Computed values

WCo$_2$Si$_6$ (No. 21) | r²SCAN | formation enthalpy 0.0 eV atom⁻¹
Ni$_4$SrBa$_3$O$_8$ (No. 44), +1% [001] uniaxial strain | vdW-DF3-opt2 | calculated electronic band gap 0.2 eV
TiPd4 (I4/m) | PBEsol | lowest optical phonon frequency at Γ (imaginary shown as negative) 125.0 cm⁻¹
Cd2SeS (P3m1), 2 + 2 superlattice | HSE06 | calculated electronic band gap 1.7 eV
EuICl (No. 62) | r2SCAN+rVV10 | formation energy relative to the convex hull 0.0 meV/atom | E$_{coh}$ 4.10 eV atom⁻¹ | mass per unit volume 5.90 g cm⁻³ | ΔE$_f$ with SOC -2.367 eV atom⁻¹
NpIn$_2$PbCl$_8$ (No. 10) | r2SCAN+U | magnitude of the Np spin magnetic moment with spin-orbit coupling 2.73 μB
Co$_3$FeYB (No. 191) | r²SCAN | magnetization M 0.0 μ_B/atom [experimental value: saturation moment per atom = 0.717 μB]
Tl4MgU3Te8 (R-3m) | r2SCAN+rVV10 | μ_0M_s 0.17 T | spin polarization ratio at the Fermi level 100 %
erbium aluminium garnet (No. 230) | r²SCAN | energy offset between the first and second valence bands 0.00 eV
HfSn$_2$Br$_8$ (No. 12) | rev-vdW-DF2 | formation enthalpy -1.3 eV atom⁻¹
Zn$_3$LaAs$_3$ (No. 62) | r2SCAN shifted to the HSE06 gap | calculated offset of the absorption onset above the band gap 0.52 eV | photon energy at which the direct absorption coefficient reaches 10 μm⁻¹ 1.77 eV | direct-transition absorption coefficient α(589 nm) 23 per μm | ideal PCE at 0.5 μm absorber thickness (direct transitions only) 9.2 %
Na$_3$CmI$_6$ (No. 5) | r2SCAN+rVV10 | abs(m$_s$) on Cm (SOC) 6.67 μB | net spin magnetisation including spin-orbit coupling 6.84 μB per formula unit
InRhBa (No. 12) | r²SCAN | principal component of the electric field gradient at the barium site -5.28 ×10²¹ V/m² | Ba-site field-gradient asymmetry parameter 0.02 | magnitude of C$_Q$(Ba) 30.1 MHz | highest-frequency Ba NQR line 15.1 MHz | principal component of the electric field gradient at the rhodium site 7.66 ×10²¹ V/m² | Rh-site field-gradient asymmetry parameter 0.06
RuRh2Ga3 (P-3m1) | SevenNet-l3i5 (machine-learned potential) | atomic volume 14 Å^3/atom
Co$_2$BaS$_3$ (No. 63) | r²SCAN | B/G 2.38 | v$_l$ 3.65 km/s | S-wave velocity V$_S$ 1.90 km/s | average sound velocity 2.12 km/s | characteristic Debye temperature Θ 225 K | minimum lattice thermal conductivity κ$_{min}$ 0.53 W m⁻¹ K⁻¹
RhAsS$_4$ (No. 12) | r2SCAN+rVV10 | closest As–S contact distance 2.34 Å | closest Rh–S contact distance 2.35 Å
CoSc$_2$P (No. 38) | r²SCAN | intraband plasma frequency 2.31 eV | v$_F$,rms 2.76 ×10⁵ m/s | resistivity–mean free path product (ρλ) 27.3 ×10⁻¹⁶ Ω m² | ω$_p$,min 1.64 eV | maximum plasma energy ħω_p 3.16 eV | resistivity scaling figure of merit ρλ for the best axis 15.6 ×10⁻¹⁶ Ω m²
GeSb$_4$S$_7$ (No. 11), holes | HSE06+SOC | Seebeck coefficient at 600 K and a carrier concentration of 1e+18 cm⁻³ 632 μV/K | Seebeck coefficient at 600 K and a carrier concentration of 1e+19 cm⁻³ 434 μV/K | Seebeck coefficient at 600 K and a carrier concentration of 1e+20 cm⁻³ 244 μV/K | Seebeck coefficient at 600 K and a carrier concentration of 1e+21 cm⁻³ 86 μV/K
ScCoZn11 (C2/m) | r²SCAN | mass per unit volume 7.33 g cm⁻³
GaAuLa$_4$O (No. 63) | r²SCAN | intraband plasma frequency 1.03 eV | v$_F$,rms 2.13 ×10⁵ m/s | resistivity–mean free path product (ρλ) 110 ×10⁻¹⁶ Ω m² | ω$_p$,min 0.95 eV | maximum plasma energy ħω_p 1.16 eV | resistivity scaling figure of merit ρλ for the best axis 93.6 ×10⁻¹⁶ Ω m²
amorphous Sn57Si29W14 oxide | r2SCAN+rVV10 (remark: a learned potential made the glass) | dens. 5.11 g cm⁻³
PdRhMo (No. 107) | r²SCAN | resistivity–mean free path product along the worst axis 13.1 ×10⁻¹⁶ Ω m²
Al$_2$GaTi (No. 139) | r²SCAN | ħω_p (intraband, unscreened) 4.59 eV | lowest principal unscreened plasma frequency 4.21 eV | energy of the lowest plasmon mode 15.98 eV | total solar absorptance of an opaque surface 48 % | visible light transmission (VLT) through a 10 nm film 15 % | bandwidth of hyperbolic dispersion 0.00 eV
Pu$_2$TlI$_6$ (No. 162) | r2SCAN+rVV10 | μ_0M_s 0.31 T